Simulation summary

We ran DFT (r2SCAN) on Y3MgRhIr2In2 (Amm2) and found that its V_zz(In) is 3.49 ×10²¹ V/m², its asymmetry parameter η of the In EFG tensor is 0.94, its magnitude of C_Q(In) is 65.2 MHz and its max. NQR freq. (In) is 10.0 MHz.

We ran r²SCAN+rVV10 on La₆GeP₂S₃ (C2/m, No. 12) and found that its V_zz(P) is 0.62 ×10²¹ V/m² and its asymmetry parameter η of the P EFG tensor is 0.42.

When Rb2NaTiOF5 (I4mm) is calculated with DFT (r2SCAN), the V_zz(O) is -2.40 ×10²¹ V/m², the asymmetry parameter η of the O EFG tensor is 0.00, the magnitude of C_Q(O) is 1.48 MHz and the max. NQR freq. (O) is 0.445 MHz.

We ran DFT (r2SCAN) on Sn₄Pd₁₅Te (P4/mmm, No. 123) and found that its V_zz(Te) is 13.9 ×10²¹ V/m² and its asymmetry parameter η of the Te EFG tensor is 0.00.

We ran r²SCAN+rVV10 on LaKTe₂ (R-3m, No. 166) and found that its V_zz(K) is -0.58 ×10²¹ V/m², its asymmetry parameter η of the K EFG tensor is 0.00, its magnitude of C_Q(K) is 0.849 MHz, its max. NQR freq. (K) is 0.424 MHz, its V_zz(La) is 1.68 ×10²¹ V/m² and its asymmetry parameter η of the La EFG tensor is 0.00.

We ran DFT (r2SCAN) on AgPd₇P₂ (I4/mmm, No. 139) and found that its V_zz(Ag) is 0.31 ×10²¹ V/m², its asymmetry parameter η of the Ag EFG tensor is 0.00 and its V_zz(P) is 0.04 ×10²¹ V/m².

When CuPr₄Br₅ (C2/m, No. 12) is calculated with r²SCAN+rVV10, the V_zz(Cu) is -3.15 ×10²¹ V/m², the asymmetry parameter η of the Cu EFG tensor is 0.71, the magnitude of C_Q(Cu) is 16.8 MHz and the max. NQR freq. (Cu) is 9.06 MHz.

When AlAu₂Mg₈ (Imm2, No. 44) is calculated with DFT (r2SCAN), the V_zz(Al) is 0.66 ×10²¹ V/m², the asymmetry parameter η of the Al EFG tensor is 0.81, the magnitude of C_Q(Al) is 2.35 MHz and the max. NQR freq. (Al) is 0.642 MHz.

We ran DFT (r2SCAN) on Zn₅Cu₂Y (Immm, No. 71) and found that its V_zz(Y) is 6.79 ×10²¹ V/m², its asymmetry parameter η of the Y EFG tensor is 0.74, its V_zz(Cu) is -1.93 ×10²¹ V/m², its asymmetry parameter η of the Cu EFG tensor is 0.98, its magnitude of C_Q(Cu) is 10.3 MHz and its max. NQR freq. (Cu) is 5.89 MHz.

We ran DFT (r2SCAN) on Fe₂NbTa (P4/mmm, No. 123) and found that its V_zz(Ta) is 0.52 ×10²¹ V/m², its asymmetry parameter η of the Ta EFG tensor is 0.00, its magnitude of C_Q(Ta) is 40.0 MHz, its max. NQR freq. (Ta) is 8.57 MHz, its V_zz(Nb) is -0.21 ×10²¹ V/m² and its asymmetry parameter η of the Nb EFG tensor is 0.00.

When Sn₄VHf (I4/mcm, No. 140) is calculated with DFT (r2SCAN), the V_zz(Hf) is -27.0 ×10²¹ V/m², the asymmetry parameter η of the Hf EFG tensor is 0.00, the magnitude of C_Q(Hf) is 2201 MHz, the max. NQR freq. (Hf) is 472 MHz, the V_zz(V) is -2.43 ×10²¹ V/m² and the asymmetry parameter η of the V EFG tensor is 0.00.

When NiPbSi₂O₆ (C2/c, No. 15) is calculated with r²SCAN+U, the V_zz(Si) is -3.87 ×10²¹ V/m² and the asymmetry parameter η of the Si EFG tensor is 0.36.